perovskite InCrO3 by HSE06 -> electronic permittivity 4.93, refractive index 2.22, birefringence 0.029, reflectance below the gap 0.144, electronic polarisability 7.12 Å³ per formula unit
BaCeBr6 (space group Cc) by r2SCAN+rVV10 -> mean Bader basin volume (Ba) 28.5 Å³, mean Bader basin volume (Ce) 18.8 Å³, mean Bader basin volume (Br) 40.0 Å³
CsCo2P2 (space group I4/mmm), uniaxially strained by -0.8% along [001] by HSE06 -> lowest optical phonon at the zone centre (negative if imaginary) 74.55 cm⁻¹
C14H14N4O3S (space group P2_1) by r2SCAN+rVV10 -> mean Bader charge (C) 0.44 e, mean Bader charge (H) 0.21 e, mean Bader charge (O) -1.27 e, mean Bader charge (N) -1.34 e, mean Bader charge (S) -0.04 e
Gd10S19 (space group P4_2/n) by r2SCAN -> distance to the next valence band of its spin 0.00 eV
AgCuAl2 (space group P63mc) by HSE06 (remark: without LO-TO splitting) -> top optical phonon 305 cm-1
Au5CoNi2 (space group I4/mmm) by PBEsol -> density 16.43 g/cm³, mean distance to the nearest neighbour 2.737 Å, lattice constant a 5.544 Å, lattice constant c 7.638 Å, mean distance from the Au site to its 12 nearest neighbours 2.748 Å
In2Ti2O7 (space group C2/m), antisite titanium on the indium sublattice by r2SCAN with HSE06 band edges (remark: further charges may be stable) -> zero phonon line (hole capture at charge 0) 3.94 eV, relaxation energy (hole capture at charge 0) 0.91 eV, mean phonon energy (hole capture at charge 0) 83 meV, lower bound on the Huang Rhys factor (hole capture at charge 0) 11.0, emission peak if radiative (hole capture at charge 0) 3.03 eV
CdZnIn4O8 (space group C2/m), neutral indium vacancy (6-fold site), 28-atom supercell, referenced to the pure elements by PBEsol -> defect formation energy 8.25 eV
In3PBi2 (space group P4/mmm) by r2SCAN -> lattice constant a 3.555 Å, lattice constant c 12.44 Å, density 8.380 g/cm³, mean distance to the nearest neighbour 3.159 Å
Hf3NbO (space group Pm-3m) by r2SCAN (remark: has imaginary modes) -> most imaginary phonon frequency -33 cm-1, highest phonon frequency 501 cm-1
ZnBe2F6 (space group C2/c) by r2SCAN -> field gradient Vzz (Zn) -1.81 ×10²¹ V/m², field gradient's asymmetry (Zn) 0.58, quadrupole coupling size (Zn) 5.35 MHz, highest NQR line (Zn) 1.52 MHz, field gradient Vzz (Be) 0.181 ×10²¹ V/m², field gradient's asymmetry (Be) 0.74
Rh5Te8 (space group P-3m1) by r2SCAN -> calculated band gap with spin-orbit coupling 0.00 eV
KCa4(BO3)3 (space group Ama2), Si on B's site, site 4b at 0.25 0.33 0.82 by HSE06 -> transition level above valence band (+1/-1) 4.78 eV, transition level below conduction band (+1/-1) 1.71 eV
LuFe2 (space group P6_3/mmc) by r2SCAN -> mean Bader basin volume (Lu) 14.7 Å³, mean Bader basin volume (Fe) 16.3 Å³
K3Ag3As2 (space group R-3m) by r2SCAN and r2SCAN+rVV10 -> static permittivity 11.8